1. La2MgPd4Ga3 (space group P-4m2): r2SCAN meta-GGA unit cell volume (10 atoms) 200.0 Å³
2. Yb2Pt3 (space group Cmce): r2SCAN meta-GGA volume of the conventional unit cell 410.0 Å³, number of formula units Z 4
3. MgZn3O4 (space group I-42m): DFT (PBEsol) unit-cell volume 188.8 Å³, number of atoms in the cell 16
4. Ta2Au2C (space group P-3m1): r2SCAN meta-GGA volume of the unit cell (Z = 1) 77.25 Å³, volume per atom 15.45 Å³
5. cubic perovskite calcium titanium trioxide: LAK conventional cell volume (5 atoms) 58.60 Å³, volume per atom 11.72 Å³
6. Mg2CdZn2Te5 (space group R3m): PET-OMat-S (machine-learned potential) unit cell volume (hexagonal axes) 986.4 Å³, number of formula units Z 3
7. CaIn2O4 (space group Fd-3m): HSEsol unit cell volume (56 atoms) 777.3 Å³
8. Pt3AgIn2 (space group P4/mmm): DFT (PBEsol) unit cell volume (Z = 1) 100.5 Å³
9. FeNiP4 (space group P2/m): r2SCAN meta-GGA unit cell volume 79.56 Å³, number of atoms in the cell 6
10. In4AsP3 (space group Pm-3m): r2SCAN meta-GGA unit cell volume 170.5 Å³, number of formula units Z 1
11. Ag3O4 (trisilver tetroxide) (space group P21/c): r2SCAN meta-GGA volume of the unit cell (14 atoms) 182.8 Å³
12. L12 Pt3Sn (space group Pm-3m): optB88-vdW cell volume (4 atoms) 68.71 Å³
13. InGa3P3As (space group Cm): GFN1-xTB (tight binding) unit cell volume 373.5 Å³, number of formula units Z 2
14. Tl3VS4 (thallium vanadium sulfide) (space group I-43m): DFT (PBEsol) unit cell volume 412.3 Å³, number of atoms in the cell 16
15. cubic LaTiO3 (space group Pm-3m): r2SCAN meta-GGA conventional cell volume (Z = 1) 61.17 Å³
16. WMoN2 (space group Pmc21): PET-MAD-S 1.6 (machine-learned potential) volume of the conventional unit cell (8 atoms) 80.87 Å³, volume per atom 10.11 Å³